First-principles data

vdW-DF-cx run on monoclinic RhCo2Ni8 (C2/m, no. 12) finished: net magnetic moment = 9.25 μB per formula unit
r2SCAN run on orthorhombic MnCl3 (Fddd, no. 70) finished: net magnetic moment = 0.00 μB per formula unit
PBE run on monoclinic Cu2B2S3 (C2/m, no. 12) finished: net magnetic moment = 0.00 μB per formula unit
r2SCAN run on Be4Si4SbAs7 (P1) finished: net magnetic moment = 0.00 μB per formula unit
r2SCAN+U run on Mg7VO8 (R-3m) finished: net magnetic moment = 0.00 μB per formula unit
r2SCAN run on tetragonal Ba2NbO4 (I4/mmm, no. 139) finished: net magnetic moment = 0.00 μB per formula unit
r2SCAN+rVV10 run on monoclinic OsS2Cl12 (C2/m, no. 12) (remark: another spin order may be lower) finished: net magnetic moment = 2.00 μB per formula unit
PBEsol run on tetragonal Ti2PdFeZn2In2 (P-4m2, no. 115) (remark: another spin order may be lower) finished: net magnetic moment = 0.88 μB per formula unit
r2SCAN+rVV10 run on orthorhombic LaCo2As3 (Cmcm, no. 63) (remark: the magnetic order is undecided) finished: net magnetic moment = 1.72 μB per formula unit
vdW-DF run on monoclinic Li2Mn3SbO8 (C2/m, no. 12) finished: net magnetic moment = 3.96 μB per formula unit
r2SCANh run on orthorhombic CaLaSc2Ta4O12 (Pmmm, no. 47) finished: net magnetic moment = 0.00 μB per formula unit
r2SCAN run on orthorhombic GdAuO3 (Pbcm, no. 57) finished: net magnetic moment = 0.00 μB per formula unit
PBEsol+SOC run on orthorhombic Mn3PtNi4 (Cmmm, no. 65) (remark: another spin order may be lower) finished: net magnetic moment = 12.58 μB per formula unit
r2SCAN+rVV10 run on rhombohedral CrP2Se6 (R3, no. 146) finished: net magnetic moment = 2.00 μB per formula unit
r2SCAN run on hexagonal NaZnAs (P6_3/mmc, no. 194) finished: net magnetic moment = 0.00 μB per formula unit
r2SCAN run on rhombohedral Fe2Co2Si (R-3m, no. 166) finished: net magnetic moment = 8.22 μB per formula unit
r2SCAN run on BaSrZrNbO6 (R-3) finished: net magnetic moment = 0.00 μB per formula unit
PBE run on monoclinic CrNbS2Se2 (P2/m, no. 10) (remark: another spin order may be lower) finished: net magnetic moment = 2.63 μB per formula unit
r2SCAN run on Sr2CuO2Cl2 (I4/mmm) finished: net magnetic moment = 0.00 μB per formula unit
r2SCAN run on K3Mn2AuO4 (P4/mmm) finished: net magnetic moment = 0.00 μB per formula unit
r2SCAN run on trigonal VMo2 (P-3m1, no. 164) finished: net magnetic moment = 0.00 μB per formula unit
r2SCAN run on cubic Li2PdS (F-43m, no. 216) finished: net magnetic moment = 0.00 μB per formula unit
r2SCAN+rVV10 run on tetragonal BaSe3 (P-42_1m, no. 113) finished: net magnetic moment = 0.00 μB per formula unit
PBE run on cubic LiHfIrGe (F-43m, no. 216) finished: net magnetic moment = 0.00 μB per formula unit